orthorhombic O5RuW (Pmma, No. 51)
functional: CHGNet 0.3.0 (machine-learned potential)
volume of the unit cell: 190.9 Å³
number of formula units Z: 2
volume per atom: 13.63 Å³

Zr2AlC MAX phase (P63/mmc)
functional: r2SCAN
volume of the unit cell: 139.2 Å³
number of formula units Z: 2

monoclinic Bi7I4Ni2 (C2/m, No. 12)
functional: r2SCAN+rVV10
volume of the unit cell: 906.6 Å³
number of atoms in the cell: 26
volume per atom: 34.87 Å³

triclinic Cd3Pt(H2PO3)8·4H2O (P1, No. 1)
functional: r2SCAN+rVV10
volume of the unit cell (Z = 1): 643.2 Å³

CsO3Cl (R3m)
functional: LDA
volume of the unit cell (hexagonal axes, Z = 3): 247.2 Å³

tetragonal Cu3IrMg4 (P4/mmm, No. 123)
functional: SevenNet-0 (machine-learned potential)
volume of the unit cell: 123.4 Å³
number of atoms in the cell: 8

rhombohedral BiCrO3 (R-3c, No. 167)
functional: r2SCAN
remark: not the ground state
volume of the unit cell (hexagonal axes): 347.5 Å³
number of formula units Z: 6

orthorhombic As2Ga2InN (Imm2, No. 44)
functional: PET-OMAD-S (machine-learned potential)
volume of the unit cell: 239.1 Å³
number of atoms in the cell: 12